Calculated properties

* rhombohedral Ni$_{4}$CaO$_{8}$ (#166): r²SCAN+U per-axis rms displacement of Ca atoms from equilibrium at 298 K 0.093 Å, per-axis rms displacement of Ni atoms from equilibrium at 298 K 0.066 Å, per-axis rms displacement of O atoms from equilibrium at 298 K 0.076 Å
* monoclinic Cu$_{2}$Ba$_{4}$O$_{7}$ (#14): r2SCAN per-axis rms displacement of Ba atoms from equilibrium at 298 K 0.082 Å, per-axis rms displacement of Cu atoms from equilibrium at 298 K 0.073 Å, per-axis rms displacement of O atoms from equilibrium at 298 K 0.095 Å
* rhombohedral PtPdSr$_{2}$O$_{6}$ (#148): r2SCAN per-axis rms displacement of Sr atoms from equilibrium at 298 K 0.082 Å, per-axis rms displacement of Pd atoms from equilibrium at 298 K 0.056 Å, per-axis rms displacement of Pt atoms from equilibrium at 298 K 0.055 Å, per-axis rms displacement of O atoms from equilibrium at 298 K 0.129 Å
* cubic Bi$_{4}$Th$_{3}$ (#220): r²SCAN+rVV10 per-axis rms displacement of Th atoms from equilibrium at 298 K 0.084 Å, per-axis rms displacement of Bi atoms from equilibrium at 298 K 0.084 Å
* Ca2SiB2O7 (P-421m): r2SCAN per-axis rms displacement of Ca atoms from equilibrium at 298 K 0.070 Å, per-axis rms displacement of Si atoms from equilibrium at 298 K 0.056 Å, per-axis rms displacement of B atoms from equilibrium at 298 K 0.065 Å, per-axis rms displacement of O atoms from equilibrium at 298 K 0.070 Å
* tetragonal Fe$_{2}$GeO$_{4}$ (#88): r²SCAN+U per-axis rms displacement of Fe atoms from equilibrium at 298 K 0.071 Å, per-axis rms displacement of Ge atoms from equilibrium at 298 K 0.061 Å, per-axis rms displacement of O atoms from equilibrium at 298 K 0.076 Å
* Ba3SeS2 (Immm): r²SCAN+rVV10 per-axis rms displacement of Ba atoms from equilibrium at 298 K 0.102 Å, per-axis rms displacement of Se atoms from equilibrium at 298 K 0.104 Å, per-axis rms displacement of S atoms from equilibrium at 298 K 0.108 Å
* PdSiS3 (C2/m): r²SCAN+rVV10 per-axis rms displacement of Pd atoms from equilibrium at 298 K 0.105 Å, per-axis rms displacement of Si atoms from equilibrium at 298 K 0.109 Å, per-axis rms displacement of S atoms from equilibrium at 298 K 0.114 Å
* tetragonal Al$_{2}$Ru (#139): r2SCAN per-axis rms displacement of Ru atoms from equilibrium at 298 K 0.053 Å, per-axis rms displacement of Al atoms from equilibrium at 298 K 0.067 Å
* Sr3Mn2O7 (I4/mmm): r²SCAN+U per-axis rms displacement of Sr atoms from equilibrium at 298 K 0.068 Å, per-axis rms displacement of Mn atoms from equilibrium at 298 K 0.051 Å, per-axis rms displacement of O atoms from equilibrium at 298 K 0.078 Å
* Zn4P6N12Se (I-43m): r2SCAN per-axis rms displacement of Zn atoms from equilibrium at 298 K 0.074 Å, per-axis rms displacement of P atoms from equilibrium at 298 K 0.053 Å, per-axis rms displacement of N atoms from equilibrium at 298 K 0.066 Å, per-axis rms displacement of Se atoms from equilibrium at 298 K 0.075 Å
* orthorhombic Fe$_{4}$O$_{5}$ (#63): r²SCAN+U per-axis rms displacement of Fe atoms from equilibrium at 298 K 0.072 Å, per-axis rms displacement of O atoms from equilibrium at 298 K 0.076 Å